Calculations on TlAgC2O6 (space group #148) with r2SCAN meta-GGA yield a me* in the ab plane of 0.59 m0 and a conduction-band effective mass along c of 3.2 m0.

With r2SCAN meta-GGA, we obtain for BiCuNpO6 (bismuth copper neptunium oxide) (space group #163) a me* in the ab plane of 5.0 m0.

With r²SCAN+U, we obtain for TiNb3P6O24 (space group #1) a conduction-band effective mass at 15° from [01−1] of 6.7 m0, an electron mass 20° off the a-axis of 6.9 m0 and a conduction-band effective mass at 14° from [111] of 8.5 m0.

Calculations on AgLaSrTeS2 (space group #63) with r²SCAN+rVV10 yield a conduction-band effective mass along a of 0.51 m0, a conduction-band effective mass along c of 1.2 m0 and an electron effective mass me* along the b direction of 3.1 m0.

With r²SCAN+rVV10, we obtain for CH5MnO4P (space group #62) an electron effective mass me* along the b direction of 0.51 m0, a conduction-band effective mass along c of 0.52 m0 and a conduction-band effective mass along a of 0.58 m0.

With r²SCAN+rVV10, we obtain for GeAs4Te7 (space group #164) a me* in the ab plane of 0.10 m0 and a conduction-band effective mass along c of 0.31 m0.

With r²SCAN+rVV10, we obtain for FrPb2Cl5 (space group I4/mcm) a me* in the ab plane of 0.55 m0 and a conduction-band effective mass along c of 7.6 m0.

Calculations on copper antimony disulphide (space group #62) with r²SCAN+rVV10 yield an electron effective mass me* along the b direction of 0.25 m0, a conduction-band effective mass along a of 0.94 m0 and a conduction-band effective mass along c of 2.3 m0.

With r2SCAN meta-GGA, we obtain for YTaNi2Sn2 (space group Pmn21) a conduction-band effective mass along c of 0.41 m0, a conduction-band effective mass along a of 0.69 m0 and an electron effective mass me* along the b direction of 1.2 m0.

With r2SCAN meta-GGA, we obtain for Mg3MnSe4 (space group P2/c) an electron mass 8° off the a-axis of 0.31 m0, an electron effective mass me* along the b direction of 0.33 m0 and an electron effective mass at 8° from the normal to the ab plane of 0.35 m0.

With r2SCAN meta-GGA, we obtain for barium zinc fluoride (space group #62) a conduction-band effective mass along a of 0.51 m0, an electron effective mass me* along the b direction of 0.53 m0 and a conduction-band effective mass along c of 0.57 m0.

With r²SCAN+rVV10, we obtain for plutonium(IV) bromide (space group #12) an electron effective mass me* along the b direction of 12 m0, an electron mass 18° off the a-axis of 36 m0 and an electron effective mass at 18° from the normal to the ab plane of 37 m0.

Calculations on C11H10CdN2O5 (space group #2) with r²SCAN+rVV10 yield a conduction-band effective mass at 15° to the b direction of 5.6 m0, a conduction-band effective mass at 14° from [101] of 12 m0 and a conduction-band effective mass at 16° from [10−1] of 21 m0.

With r2SCAN meta-GGA, we obtain for YCr2S4 (yttrium chromium sulfide) (space group #74) a conduction-band effective mass along c of 0.71 m0, an electron effective mass me* along the b direction of 0.94 m0 and a conduction-band effective mass along a of 1.2 m0.

Calculations on Rb2Zn3Se4 (rubidium zinc selenide) (space group #72) with r²SCAN+rVV10 yield a conduction-band effective mass along c of 0.21 m0, a conduction-band effective mass along a of 0.22 m0 and an electron effective mass me* along the b direction of 0.23 m0.

Calculations on CaMg2MnSe4 (calcium magnesium manganese selenide) (space group #139) with r2SCAN meta-GGA yield a me* in the ab plane of 0.34 m0 and a conduction-band effective mass along c of 0.26 m0.

With r²SCAN+rVV10, we obtain for RbLa2CuSe4 (rubidium lanthanum copper selenide) (space group #63) a conduction-band effective mass along a of 0.39 m0, an electron effective mass me* along the b direction of 0.95 m0 and a conduction-band effective mass along c of 2.3 m0.

Calculations on CaGa2Br8 (calcium gallium bromide) (space group #12) with r²SCAN+rVV10 yield an effective mass of conduction electrons along a direction inclined 3° to the reciprocal lattice vector a* of 0.39 m0, an electron effective mass me* along the b direction of 0.56 m0 and an effective mass mn* for electrons 3° away from the c axis of 0.75 m0.

Calculations on La3Ca2Sb3O14 (space group #166) with r2SCAN meta-GGA yield a me* in the ab plane of 0.42 m0 and a conduction-band effective mass along c of 0.53 m0.

Calculations on Ag3HgBr2F6 (space group C2/m) with r2SCAN meta-GGA yield a conduction-band effective mass at 21° from [101] of 0.50 m0, an electron effective mass me* along the b direction of 1.1 m0 and a conduction-band effective mass at 23° from [10−1] of 17 m0.

With r2SCAN meta-GGA, we obtain for YBSe3 (space group #14) an electron effective mass at 6° from the normal to the ab plane of 0.61 m0, an electron mass 6° off the a-axis of 0.98 m0 and an electron effective mass me* along the b direction of 2.0 m0.

Calculations on BaPdNp2S4 (barium palladium neptunium sulfide) (space group #63) with r2SCAN meta-GGA yield an electron effective mass me* along the b direction of 0.58 m0, a conduction-band effective mass along a of 0.74 m0 and a conduction-band effective mass along c of 3.9 m0.

With r2SCAN meta-GGA, we obtain for RbK2YF6 (rubidium potassium yttrium fluoride) (space group #14) a conduction-band effective mass at 21° from [101] of 0.57 m0, a conduction-band effective mass at 13° from [10−1] of 0.58 m0 and an electron effective mass me* along the b direction of 0.61 m0.

Calculations on BaMnSn2Se4 (barium manganese tin selenide) (space group #63) with r²SCAN+rVV10 yield a conduction-band effective mass along c of 0.59 m0, a conduction-band effective mass along a of 0.72 m0 and an electron effective mass me* along the b direction of 0.81 m0.

Calculations on C8H9NO6 (space group Pc) with r²SCAN+rVV10 yield an effective mass of conduction electrons along a direction inclined 4° to the reciprocal lattice vector a* of 2.7 m0 and an effective mass mn* for electrons 4° away from the c axis of 7.6 m0.

With r²SCAN+rVV10, we obtain for RbKSn2Sb2 (rubidium potassium tin antimonide) (space group #156) a me* in the ab plane of 0.17 m0 and a conduction-band effective mass along c of 0.33 m0.

With r2SCAN meta-GGA, we obtain for Al4GeS7 (space group Pmn21) an electron effective mass me* along the b direction of 0.54 m0, a conduction-band effective mass along a of 1.4 m0 and a conduction-band effective mass along c of 1.5 m0.

Calculations on CsMgAlF6 (cesium magnesium aluminum fluoride) (space group #74) with r2SCAN meta-GGA yield an electron effective mass me* along the b direction of 0.49 m0, a conduction-band effective mass along a of 0.50 m0 and a conduction-band effective mass along c of 0.50 m0.

Calculations on NaAsTeO6 (space group #163) with r2SCAN meta-GGA yield a me* in the ab plane of 0.41 m0 and a conduction-band effective mass along c of 0.82 m0.

With r²SCAN+U, we obtain for KCeC2O6 (space group #15) a conduction-band effective mass along the [101] axis of 27 m0.

With r²SCAN+rVV10, we obtain for Rb2AmCl6 (space group I4/m) a conduction-band effective mass along c of 8.2 m0.

With r²SCAN+rVV10, we obtain for K2Ag2NpSe4 (potassium silver neptunium selenide) (space group #12) an electron effective mass me* along the b direction of 4.9 m0, an effective mass of conduction electrons along a direction inclined 5° to the reciprocal lattice vector a* of 5.6 m0 and an effective mass mn* for electrons 5° away from the c axis of 18 m0.